Simulation summary

According to mBEEF, rhombohedral NaRhSe2 (space group R3m) has a volume of the unit cell (hexagonal axes, 12 atoms) of 245.3 Å³.
According to r2SCAN meta-GGA, cubic Ba4Cu (space group Pm-3m) has a unit cell volume of 277.7 Å³ and a number of formula units Z of 1.
At the DFT (PBEsol) level, monoclinic AgCuInSn (space group Pm) shows a unit cell volume of 156.3 Å³ and a number of formula units Z of 2.
At the r2SCAN+rVV10 level, h-BN (space group P63/mmc) shows a unit cell volume (4 atoms) of 35.03 Å³.
At the TM level, KHg4Bi3 (space group P4/mmm) shows a unit cell volume of 248.5 Å³ and a number of atoms in the cell of 8.
At the r2SCAN meta-GGA level, cubic Ir4ScZn3 (space group Im-3m) shows a cell volume V (16 atoms) of 227.2 Å³.
According to PET-OMAD-S (machine-learned potential), orthorhombic CGeSi4 (space group Imm2) has a cell volume V (12 atoms) of 199.6 Å³.
According to DFT (PBEsol), tetragonal GeO4Y2 (space group I4/mmm) has a cell volume V (Z = 2) of 182.7 Å³.
At the MACE-MPA-0 (machine-learned potential) level, cubic GeMn12Si3 (space group Pm-3m) shows a unit cell volume of 178.2 Å³, a number of formula units Z of 1 and a volume per atom of 11.14 Å³.
According to r2SCAN meta-GGA, Hf3C2 (space group R-3m) has a conventional cell volume (hexagonal axes) of 223.5 Å³, a number of formula units Z of 3 and a volume per atom of 14.90 Å³.
At the PBE+U level, monoclinic Co3FeO16P4 (space group Pm) shows a volume of the conventional unit cell (Z = 1) of 281.8 Å³.
At the r2SCAN+D3(BJ) level, HfZr2Se6 (space group R-3) shows a unit-cell volume (hexagonal axes, 27 atoms) of 686.3 Å³.
According to r2SCAN+rVV10, tetragonal CdHg3S4 (space group I-42m) has a volume of the conventional unit cell of 407.2 Å³ and a number of atoms in the cell of 16.
According to PET-OMat-S (machine-learned potential), trigonal Br6MnRbV (space group P312) has a unit cell volume (Z = 1) of 314.1 Å³.
At the vdW-DF2 level, rock-salt europium monosulfide (space group Fm-3m) shows a unit cell volume (Z = 4) of 217.9 Å³.
According to r2SCAN+rVV10, Rh2RuTe6 (space group Pnma) has a unit cell volume of 855.4 Å³ and a number of atoms in the cell of 36.